GFN1-xTB (tight binding) gives AgCuCl2 [P3m1, #156] a unit cell volume (Z = 1) of 94.78 Å³.
PET-MAD-S 1.6 (machine-learned potential) gives W2S3O3 [C2/m, #12] a unit cell volume of 332.4 Å³ and a number of formula units Z of 2.
vdW-DF2 predicts that BaAg2SnS4 [I222, #23] has a unit cell volume (Z = 2) of 450.4 Å³.
r2SCAN+SOC gives ZrAgPdAu [Pmmm, #47] a unit cell volume of 71.70 Å³, a number of atoms in the cell of 4 and a volume per atom of 17.93 Å³.
PET-OMat-S (machine-learned potential) gives SrNiPtSn2 [P4/nmm, #129] a unit cell volume (10 atoms) of 226.0 Å³.
CHGNet 0.3.0 (machine-learned potential) predicts that LaFeAl2O6 [I-42m] (remark: not the ground state) has a unit cell volume (Z = 2) of 206.8 Å³.
MACE-MPA-0 (machine-learned potential) gives Sc3HfO6 [P2_1/m, #11] a unit cell volume of 223.6 Å³ and a number of atoms in the cell of 20.
r²SCAN predicts that InGa3Sb4 [P-43m, #215] has a unit cell volume of 243.1 Å³ and a number of formula units Z of 1.
r2SCAN+rVV10 gives LiGeI3 [R3c, #161] a unit cell volume (hexagonal axes, 30 atoms) of 968.4 Å³.
RPBE gives Heusler TiAlCo2 [Fm-3m, #225] (remark: doubtful) a unit cell volume of 202.9 Å³ and a number of atoms in the cell of 16.
MS-PBEl gives NbRh3Cd2 [P4/mmm] a unit cell volume of 97.66 Å³ and a number of formula units Z of 1.
r2SCAN+D3(BJ) gives NbS2H [R3m, #160] a unit cell volume (hexagonal axes, 12 atoms) of 179.7 Å³ and a volume per atom of 14.97 Å³.
r²SCAN predicts that CuFe2O2F4 [P4_2/mnm, #136] has a unit cell volume (Z = 2) of 196.0 Å³.
r²SCAN gives Sr2Au10AlGa [P-4m2, #115] a unit cell volume of 276.5 Å³ and a number of formula units Z of 1.
r²SCAN gives La6Ag2Zn [P-3m1] a unit cell volume of 274.5 Å³ and a number of atoms in the cell of 9.
HSE06 predicts that InAlO3 [Pna2_1, #33] has a unit cell volume of 450.4 Å³, a number of atoms in the cell of 40 and a volume per atom of 11.26 Å³.